{"compound": "La4PTe3", "space_group": "R-3m, No. 166", "method": "r2SCAN+rVV10", "La 5d electron count per atom (filled states)": 2.1, "La 4f electron count per atom (filled states)": 0.2, "band center ε_4f − EF of occupied La states [eV]": -2.15, "P 3p electron count per atom (filled states)": 3.8, "band center ε_3p − EF of occupied P states [eV]": -2.63, "Te 5s electron count per atom (filled states)": 1.6}
{"compound": "Fd-3m Ti2C(110) on I4/mmm ZrH2(101)", "method": "r2SCAN+rVV10", "work of separation W_sep [J m⁻²]": 2.93, "shortest nearest-neighbor distance across the interface [Å]": 1.85, "contact potential difference Φ(Ti2C) − Φ(ZrH2) [eV]": 0.20}